First-principles data

Compound  Theory  Remark  Result
Be-doped GaSb (10^20.7 cm⁻³) grown at 700 °C with an anion share of 0.8  Ours   (r2SCAN)  -  common logarithm of the number of holes per cubic centimeter 20.70; log10 of the solubility limit in cm⁻³ 20.58
Ge, doped with 10^20.15 cm⁻³ Ga, grown at 900 °C  VASP (PBEsol with hybrid band edges)  -  common logarithm of the number of holes per cubic centimeter 20.15; log₁₀(compensating charge density/cm⁻³) 13.8; chemical potential excess over saturation -0.376 eV
GaSe, doped with 10^18 cm⁻³ Mg and 10^16 cm⁻³ O, grown at 575 °C with anion share 1  VASP (PBEsol with hybrid band edges)  -  common logarithm of the number of holes per cubic centimeter 14.27; acceptor binding energy 0.225 eV; log₁₀(compensating charge density/cm⁻³) 17.8
WS2, doped with 10^20.6 cm⁻³ Ta, grown at 1000 °C with anion share 0.75 and 10^−3.5 bar of hydrogen, annealed at 425 °C  Ours   (r2SCAN)  hydrogen from H2 or its compound with the anion, whichever gives it the lower chemical potential  common logarithm of the number of holes per cubic centimeter 20.60; chemical potential excess over saturation -0.113 eV
ZnTe, doped with 10^20.3 cm⁻³ P, grown at 1000 °C with anion share 0.15  VASP (PBEsol with hybrid band edges)  -  common logarithm of the number of holes per cubic centimeter 20.01; log₁₀(compensating charge density/cm⁻³) 19.93; chemical potential excess over saturation 0.380 eV
Na-doped SnO (10^19.6 cm⁻³) grown at 520 °C with an anion share of 1  VASP (PBEsol)  -  common logarithm of the number of holes per cubic centimeter 19.62; acceptor binding energy 0.0606 eV; log₁₀(compensating charge density/cm⁻³) 13.86; log10 of the solubility limit in cm⁻³ 19.17; chemical potential excess over saturation 0.0994 eV
Si-doped GaSb (10^19.88 cm⁻³) grown at 700 °C with an anion share of 0.9  VASP (PBEsol with hybrid band edges)  -  common logarithm of the number of holes per cubic centimeter 19.56; log₁₀(compensating charge density/cm⁻³) 19.29; chemical potential excess over saturation 0.0656 eV
10% CdTe-alloyed ZnTe:As (N_As = 10^19.3 cm⁻³, T_growth = 1000 °C, anion share = 0.2)  HSE (33% exact exchange) defect energies in mass action  -  common logarithm of the number of holes per cubic centimeter 19.28; log₁₀(compensating charge density/cm⁻³) 17.81